Calculated properties

Within r2SCAN+D3(BJ), Sb₄Se₄ICl₃ (#8) is found to have a volume of the unit cell of 714.5 Å³, a number of atoms in the cell of 24 and a volume per atom of 29.77 Å³.
Within r2SCAN, Hg₄CdSSe₄ (#44) is found to have a unit cell volume (20 atoms) of 575.8 Å³.
Within OFR2, Au₄Ag₃CdIn (#8) is found to have a unit cell volume of 317.7 Å³ and a number of atoms in the cell of 18.
Within BEEF-vdW, WMoS2Se2 (P-6m2) is found to have a conventional cell volume of 125.6 Å³ and a number of formula units Z of 1.
Within PBEsol, InNbS₂ (#187) is found to have a unit-cell volume (Z = 1) of 76.48 Å³.
Within r2SCAN, Zr4RhAg (Cmmm) is found to have a unit cell volume (Z = 2) of 242.2 Å³ and a volume per atom of 20.18 Å³.
Within LDA, CsMgSb (#129) is found to have a conventional cell volume (Z = 2) of 200.4 Å³.
Within PBE+U, Cs₂InFeF₆ (#225) is found to have a volume of the unit cell (Z = 4) of 807.2 Å³.
Within PET-MAD-S 1.6 (machine-learned potential), Rh₅Zn₄Si (#123) is found to have a cell volume (10 atoms) of 131.6 Å³ and a volume per atom of 13.16 Å³.
Within HSE06, NaSnP (#186) is found to have a volume of the conventional unit cell (6 atoms) of 157.6 Å³ and a volume per atom of 26.27 Å³.
Within r2SCAN, Ta3Nb3W2 (Pmmm) is found to have a volume of the unit cell (8 atoms) of 139.2 Å³.
Within PET-OMAD-S (machine-learned potential), ZrNH (#216) is found to have a volume of the conventional unit cell (12 atoms) of 122.9 Å³.
ScPdAg (#107) was studied in PET-OMat-S (machine-learned potential), where its cell volume (6 atoms) equals 108.6 Å³.
WC-type niobium(III) nitride was studied in PET-OMAD-S (machine-learned potential), where its conventional cell volume equals 21.34 Å³, its number of formula units Z equals 1 and its volume per atom equals 10.67 Å³.
Within PBEsol, RbCeS2 (R-3m) is found to have a conventional cell volume (hexagonal axes, 12 atoms) of 341.5 Å³.
Ru₃Si (#194) was studied in r2SCAN, where its cell volume V equals 106.3 Å³ and its number of formula units Z equals 2.
Within LDA, CuHf3N4 (Pm-3m) is found to have a unit-cell volume of 86.02 Å³, a number of atoms in the cell of 8 and a volume per atom of 10.75 Å³.
Within r2SCAN+U, Fe₃V₃Mo₂O₁₈ (#11) is found to have a unit cell volume (Z = 2) of 990.6 Å³ and a volume per atom of 19.05 Å³.
Al₂GaP₃Ge₃S₃ (#157) was studied in r2SCAN+rVV10, where its unit cell volume equals 263.9 Å³ and its number of formula units Z equals 1.
Within vdW-DF3-opt2, zircon-type gadolinium orthovanadate is found to have a unit cell volume (24 atoms) of 330.2 Å³ and a volume per atom of 13.76 Å³.
Within r2SCAN, LaYNiCu (F-43m) is found to have a unit cell volume of 345.3 Å³ and a number of formula units Z of 4.
Within r2SCAN, B₂AlInPAs₃ (#8) is found to have a unit cell volume (Z = 2) of 300.8 Å³ and a volume per atom of 18.80 Å³.
Within revTPSS, CdSnZnO₃ (#25) is found to have a unit cell volume of 207.0 Å³ and a number of atoms in the cell of 12.
KBeInF₆ (#11) was studied in r2SCAN, where its unit cell volume (18 atoms) equals 219.4 Å³.
Within PBEsol, YAgSe₂ (#156) is found to have a conventional cell volume (Z = 1) of 100.9 Å³ and a volume per atom of 25.23 Å³.
Sn₄ZnTe₅ (#139) was studied in PBEsol, where its conventional cell volume (20 atoms) equals 589.5 Å³ and its volume per atom equals 29.47 Å³.
Within HSE06+D3, YSiTe3 (P-31m) is found to have a unit cell volume (Z = 2) of 336.7 Å³ and a volume per atom of 33.67 Å³.
Within r2SCAN+rVV10, NiCO₅ (#1) is found to have a unit cell volume (Z = 1) of 75.88 Å³.
hcp zirconium was studied in ADP (force field), where its unit cell volume equals 46.30 Å³, its number of atoms in the cell equals 2 and its volume per atom equals 23.15 Å³.
TiRu₇ (#225) was studied in r2SCAN+rVV10, where its unit cell volume equals 436.5 Å³ and its number of atoms in the cell equals 32.
Within PBEsol, FeCuN (#129) is found to have a volume of the unit cell of 57.57 Å³ and a number of atoms in the cell of 6.
Within r2SCAN, KZnSiP₂ (#12) is found to have a unit-cell volume of 435.4 Å³ and a number of atoms in the cell of 20.